At the DFT-PBEsol level, BaAuSF [P4/nmm] shows a volumetric mass density of 8.011 g/cm^3, a mean nearest-neighbour distance of 2.631 Å, a length of lattice vector a of 4.200 Å, a unit-cell parameter c of 9.055 Å and an average distance from the Au site to its 4 nearest neighbors of 2.655 Å.

At the r2SCAN+D4 level, Ga4GeSiS4 [R3m] shows a volumetric mass density of 3.88 g/cm^3.

At the DFT-r2SCAN level, Na2BaCu2As2 [Pm] shows a volumetric mass density of 4.15 g/cm^3, an E_hull (compound itself excluded from the hull) of 97 meV/atom and a cohesive energy of 3.09 eV/atom.

At the DFT-PBEsol level, LaNi9Si4 [I4/mcm] shows a volumetric mass density of 7.57 g/cm^3 and a DOS at the Fermi level of 0.71 per eV per atom.

At the DFT-r2SCAN level, tetragonal sodium thioantimonate [P-42_1c] shows a volumetric mass density of 2.84 g/cm^3, an E_hull (compound itself excluded from the hull) of -15 meV/atom and a cohesive energy of 3.14 eV/atom.

According to DFT-r2SCAN, CsPb3O6 [Cm] has a volumetric mass density of 6.36 g/cm^3, an E_hull (compound itself excluded from the hull) of 29 meV/atom, a cohesive energy of 3.71 eV/atom and a DOS at the Fermi level of 0.12 per eV per atom.

According to DFT-r2SCAN, ZrCo3Si2 [P6/mmm] has a volumetric mass density of 7.14 g/cm^3, a cohesive energy of 5.45 eV/atom and a DOS at the Fermi level of 0.45 per eV per atom.

At the DFT-r2SCAN level, NaBaAlF6 [F-43m] shows a volumetric mass density of 3.84 g/cm^3, an E_hull (compound itself excluded from the hull) of 34 meV/atom and a cohesive energy of 5.14 eV/atom.

At the DFT-r2SCAN level, Sr2AlOsO6 [Fm-3m] shows a volumetric mass density of 7.04 g/cm^3 and a cohesive energy of 5.86 eV/atom.

At the DFT-r2SCAN level, ErNi2Si2 [P4/nmm] shows a volumetric mass density of 7.87 g/cm^3, an E_hull (compound itself excluded from the hull) of -72 meV/atom and a DOS at the Fermi level of 0.49 per eV per atom.

According to rev-vdW-DF2, titanium tritelluride (TiTe3) [P6_3/mcm] has a volumetric mass density of 6.31 g/cm^3, an E_hull (compound itself excluded from the hull) of 156 meV/atom and a DOS at the Fermi level of 0.85 per eV per atom.

At the DFT-PBE level, cryolite-type sodium yttrium chloride [P2_1/c] shows a volumetric mass density of 2.34 g/cm^3, an E_hull (compound itself excluded from the hull) of 0 meV/atom and a cohesive energy of 3.65 eV/atom.